We ran r2SCAN on MnFeAl4 in P4/mmm and found that its maximum local magnetic moment is 2.89 μB, its J_s is 0.00 T, its magnitude of the spin polarization at the Fermi level is 0.00 % and its ferromagnetic stabilization energy relative to the lowest competing magnetic order is -14 meV per magnetic atom.

We ran r2SCAN on amorphous Co61Ga20Zr19 (at.%) (remark: a learned potential made the glass) and found that its mass density is 8.166 g/cm^3 and its energy of formation is -0.138 eV/atom.

We ran r2SCAN on Nd2GeB2O8 in Pbcn and found that its m*_DOS (electrons) is 0.78 m_e, its CB effective density of states at 300 K is 1.7e+19 cm^-3, its energy difference between the first and second conduction bands is 0.11 eV, its hole mass is 7.5 m_e, its hole DOS effective mass is 9.4 m_e and its hole effective density of states (Nv) at 300 K is 7.2e+20 cm^-3.

We ran HSE06 + spin-orbit coupling on positive charge carriers (holes) in La2 O7 Sr1 W1 in P2_1/c (remark: The holes are so heavy that they may hop rather than move in bands, which the calculation assumes) and found that its absolute Seebeck coefficient S(T = 300 K) at doping level N = 1e+18 cm⁻³ is 713 uV/K, its absolute Seebeck coefficient S(T = 300 K) at doping level N = 1e+19 cm⁻³ is 515 uV/K, its absolute Seebeck coefficient S(T = 300 K) at doping level N = 1e+20 cm⁻³ is 319 uV/K and its absolute Seebeck coefficient S(T = 300 K) at doping level N = 1e+21 cm⁻³ is 142 uV/K.

When a (100)-oriented In1 Pd1 Zr6 surface in I4/mmm (11.0 Å film) is calculated with r2SCAN, the calculated E_g is 0.00 eV.

When the N_i^{0} defect in Cu1 Pd12 Sn6 in R-3 (38-atom cell, from the pure elements) is calculated with PBEsol, the formation energy is 2.35 eV.

When Mn substituting for Mo in TaMoN in P4/nmm (1 in 8) is calculated with MACE-MPA-0 (machine-learned potential), the substitution energy E_sub is 0.37 eV.

We ran r2SCAN on CeGd3S6 in P21/m and found that its magnetic moment is 0.00 μ_B/atom.

We ran HSE06 on cubic perovskite SrSnO3 and found that its ΔH_f is -2.24 eV/atom.

When Cr1 Mn3 Te4 in P-3m1 is calculated with r2SCAN, the N(E_F) with SOC is 0.51 per eV per atom.

When BaAg(SO4)2 in C2/m is calculated with r2SCAN, the distance to the convex hull is 43 meV/atom, the atomisation energy per atom is 4.48 eV/atom and the ρ is 4.01 g/cm^3.

When Co1 Si1 Te4 in C2/c is calculated with r2SCAN+rVV10, the ΔH_f is -0.09 eV/atom.

When the junction between Si0.40625Ge0.59375 and Si0.90625Sn0.09375, pseudomorphic on Si0.5Ge0.5(001) is calculated with HSE06 + spin-orbit coupling, the calculated band gap E_g of the first layer is 0.955 eV and the calculated band gap E_g of the second layer is 0.839 eV.

We ran r2SCAN on In3 Ti4 in P6/mmm and found that its optical absorption per unit volume of a small spherical particle in water between 400 and 700 nm is 18 μm²/μm³ and its optical absorption per unit volume of a small spherical particle in water between 700 and 1350 nm is 6.0 μm²/μm³.

When Cr1 F6 Pa1 in I4/mmm is calculated with r2SCAN+U, the conduction-band effective mass parallel to the ab plane is 17 m_e and the electron effective mass m_e* along the c direction is 1.9 m_e.

We ran r2SCAN+rVV10 on monolayer MoSSe (Se side down) on a Rh (110) electrode and found that its ideal work of separation (unrelaxed) is 1.459 J/m^2, its interlayer distance is 2.275 Å and its work function Φ of the contact is 4.578 eV.

When Ag6 F12 Mo1 in R-3 is calculated with r2SCAN, the number of electrons in occupied 4d states per Ag atom is 9.8, the centre of gravity of the occupied Ag 4d states with respect to the Fermi energy is -1.49 eV, the number of electrons in occupied 4d states per Mo atom is 3.2, the centre of gravity of the occupied Mo 4d states with respect to the Fermi energy is -5.95 eV, the number of electrons in occupied 2p states per F atom is 5.6 and the centre of gravity of the occupied F 2p states with respect to the Fermi energy is -4.85 eV.

When Mn1 Rh2 V1 in P4/mmm is calculated with r2SCAN, the shear modulus is 74.8 GPa, the Young's modulus E is 197 GPa, the Poisson's ratio σ is 0.32, the ρ is 9.49 g/cm^3, the incompressibility K is 173 GPa and the universal anisotropy factor A_U is 1.1.

When Ge1 Pt5 Sb1 in P4/mmm is calculated with r2SCAN, the ΔH_f is -0.23 eV/atom.

We ran HSE06 on Br1 La1 O4 Tc1 in C2/m and found that its max. abs. magnetic moment per Tc atom (within atomic spheres) is 0.42 μB.

When Be4 K1 Li2 Na1 P4 in C2/m is calculated with r2SCAN, the frequency of the lowest Γ-point optical mode (negative values denote imaginary frequencies) is 100.2 1/cm, the ⟨ε_∞⟩ is 6.999 and the mean long-wavelength refractive index is 2.646.

When Pd8AuIn2 in C2/m is calculated with r2SCAN, the average Pd Bader charge is -0.18 e, the average Au Bader charge is -0.20 e and the average In Bader charge is 0.81 e.

We ran r2SCAN on CaPb3 on ZnO(000-1) and found that its interface energy is -0.86 J/m^2.

When Ag1 C1 Mn1 Y2 in P4/mmm is calculated with r2SCAN, the Y 4d partial density of states at the Fermi level per eV per Y atom is 0.49, the Mn 3d partial density of states at the Fermi level per eV per Mn atom is 0.19, the Ag 4d partial density of states at the Fermi level per eV per Ag atom is 0.037 and the C 2p partial density of states at the Fermi level per eV per C atom is 0.053.